Simulation summary

r²SCAN gives Gd<sub>10</sub>S<sub>19</sub> in P4<sub>2</sub>/n, no. 86 a formation energy from the elements of -2.05 eV per atom. r2SCAN with spin–orbit coupling gives InCrF<sub>6</sub> in C2/m, no. 12 a magnetic anisotropy constant K of 0.10 MJ/m³, a magnetic anisotropy energy (MAE) of 0.063 meV per magnetic atom, a magnetocrystalline anisotropy field μ₀H_A of 0.72 T, a hardness parameter κ of 1.02, a theoretical maximum energy product of 24 kJ/m³ and a magnetization due to electron spin of 0.35 T. HSE06 gives Hf<sub>4</sub>AlP in I422, no. 97 a DOS within ~0.2 eV of E<sub>F</sub> of 0.296 states/eV per atom. HSE06 predicts that Pt<sub>Ni</sub> in a sheet of NiS<sub>2</sub> (1/8 substitution) has a calculated widest gap in the density of states around E<sub>F</sub> of 2.430 eV and a calculated HOMO-LUMO gap of 2.430 eV. HSE06 predicts that N on O's site next to a vacancy of O in cubic Y2O3 in Ia-3 (remark: N_O–v_O(+6) has rearranged away from the named sites; N_O–v_O(+6) may not be converged; shallow levels aren't counted) has a maximum stable defect charge q of 6 e. r²SCAN predicts that Pd<sub>2</sub>Pt<sub>2</sub>Cu<sub>3</sub> in C2/m, no. 12 has a mean Pd Bader volume of 14.4 Å^3, a mean Pt Bader volume of 17.2 Å^3 and a mean Cu Bader volume of 10.7 Å^3. r²SCAN gives NaLaGa<sub>4</sub> in P-6m2, no. 187 a fraction of incident sunlight absorbed by an opaque specimen of 39 %, a visible transmittance T<sub>vis</sub> at a film thickness of 10 nm of 13 %, a spectral width of the hyperbolic regime of 0.00 eV and an average interband ε₂ between 800 and 2500 nm of 25. r2SCAN+U gives Co<sub>3</sub>TeO<sub>6</sub> in C2/c, no. 15 a ΔE<sub>hull</sub> of 0.0 meV per atom, a crystallographic density D<sub>x</sub> of 5.88 g/cc and a DFT+SOC formation energy of -1.292 eV per atom. GGA-PBEsol predicts that a thin (11-20)-oriented layer of LaIrZn (approximately 11 Å thick, with Co on the outermost Ir sites) has an average nearest-neighbour interatomic distance of 2.589 Å, a height difference Δz between the highest and lowest atoms of 8.750 Å and a first-neighbor distance from a substitutional site to the film's host atoms of 2.285 Å. r2SCAN+U gives MnSn(BO<sub>3</sub>)<sub>2</sub> in R-3, no. 148 (for T = 600 K) a lattice thermal conductivity κ<sub>L</sub> of 5.3 W m⁻¹ K⁻¹, a lattice thermal conductivity κ<sub>l</sub> in the absence of isotopic disorder of 5.5 W m⁻¹ K⁻¹, a lattice thermal conductivity including grain-boundary scattering (100 nm grains) of 4.1 W m⁻¹ K⁻¹, a thermal diffusivity due to phonons of 1.5 mm²/s, a volumetric heat capacity at constant volume of 3.46 MJ/(m³ K) and a heat-capacity-weighted anharmonic linewidth (% of frequency) of 2.5. r2SCAN+rVV10 predicts that hexagonal ZnIn<sub>2</sub>S<sub>4</sub> in P-3m1, no. 164 (for T = 300 K) has a frequency ω at which the normalized cumulative κ<sub>L</sub> reaches 50% of 50 cm⁻¹ and a frequency ω at which the normalized cumulative κ<sub>L</sub> reaches 90% of 84 cm⁻¹. r2SCAN+rVV10 with HSE06 band edges gives CoSi<sub>2</sub>(110)/monolayer SnSe<sub>2</sub> (remark: the sheet didn't stay whole; this method failed a lab check: a barrier's change between two contacts, against spectra) an n-type Schottky barrier of 0.316 eV and a p-type Schottky barrier of 1.119 eV. r2SCAN+D3(BJ) predicts that C<sub>10</sub>H<sub>6</sub>Cl<sub>2</sub>N<sub>2</sub>S<sub>2</sub> in P-1, no. 2 (under 4 GPa pressure) (remark: without LO-TO splitting) has a highest Γ-point phonon frequency of 3274 cm⁻¹. r2SCAN+rVV10 predicts that TlAg<sub>2</sub>InBr<sub>6</sub> in R3, no. 146 has a VB1–VB2 splitting of 0.00 eV. GGA-PBEsol gives MgVMo<sub>3</sub>N<sub>6</sub> in P-6c2, no. 188 a magnetization M of 0.09 Bohr magnetons per atom. r²SCAN predicts that La<sub>2</sub>SbO in P4/nmm, no. 129 has a bulk elastic modulus of 75 GPa. r²SCAN gives Ho<sub>2</sub>CuGe<sub>6</sub> in Amm2, no. 38 an unscreened Drude plasma energy of 3.98 eV, a minimum unscreened ħω_p over polarizations of 2.92 eV, a ħω of the lowest plasmon of 16.18 eV, a −Re(ε)/Im(ε) at a wavelength of 633 nm of 0.23, a fraction of incident sunlight absorbed by an opaque specimen of 36 % and a visible transmittance T<sub>vis</sub> at a film thickness of 10 nm of 20 %. HSE06 with spin–orbit coupling predicts that electron carriers in Rb<sub>2</sub>AgPS<sub>4</sub> in P-1, no. 2 has a peak τ-scaled power factor σS²/τ at room temperature of 9.5 ×10¹⁰ W/(m K² s), a peak τ-scaled power factor σS²/τ at 600 K of 20 ×10¹⁰ W/(m K² s) and a peak τ-scaled power factor σS²/τ at 900 K of 29 ×10¹⁰ W/(m K² s). a dielectric-dependent hybrid with spin–orbit coupling gives the β-AlGaO<sub>3</sub>/β-(In<sub>x</sub>Ga<sub>1−x</sub>)<sub>2</sub>O<sub>3</sub> (x = 0.125) interface on a (001) β-Ga<sub>2</sub>O<sub>3</sub> substrate an E<sub>c</sub>(β-In<sub>0.25</sub>Ga<sub>1.75</sub>O<sub>3</sub>) - E<sub>c</sub>(β-AlGaO<sub>3</sub>) of -1.065 eV, a calculated band gap of β-AlGaO<sub>3</sub> of 6.044 eV and a calculated band gap of β-In<sub>0.25</sub>Ga<sub>1.75</sub>O<sub>3</sub> of 4.863 eV. r2SCAN+rVV10 with HSE06 band edges predicts that hexagonal Li<sub>3</sub>N(11-20) on tetragonal BaTiO<sub>3</sub>(100), lattice match 2 has an E<sub>v</sub>(Li<sub>3</sub>N) - E<sub>v</sub>(BaTiO<sub>3</sub>) of 2.20 eV and an E<sub>c</sub>(Li<sub>3</sub>N) - E<sub>c</sub>(BaTiO<sub>3</sub>) of 0.921 eV. r²SCAN predicts that La<sub>8</sub>CuSi<sub>2</sub> in C2/m, no. 12 (remark: metallic, and in good metals electrons carry most of the heat) has a bulk-to-shear modulus ratio of 2.17, a v<sub>l</sub> of 3.10 km/s, a transverse speed of sound of 1.66 km/s, a mean sound velocity v<sub>m</sub> of 1.85 km/s, a Debye characteristic temperature of 178 K and a lower limit of lattice thermal conductivity of 0.37 W m⁻¹ K⁻¹. r2SCAN+rVV10 shifted to the HSE06 gap gives 6H-CdI2 in P-3m1 a n<sub>o</sub>(589 nm) of 2.35 and a refractive index n<sub>c</sub> at 589 nm of 2.31. Experimentally, CdI2 (phase not stated) has a refractive index of 2.7 (at 600 nm). r²SCAN predicts that Hf<sub>4</sub>AlGeC<sub>2</sub> in P-6m2, no. 187 has a D(E<sub>F</sub>) of 0.35 per eV per atom. r2SCAN+rVV10 gives BaCaMgAsP in Cmc2<sub>1</sub>, no. 36 (for T = 600 K) a median mean free path Λ of thermal energy carriers of 14 nm, a median speed of heat-carrying phonons of 2.2 km/s and a median heat-carrier lifetime of 5.4 ps.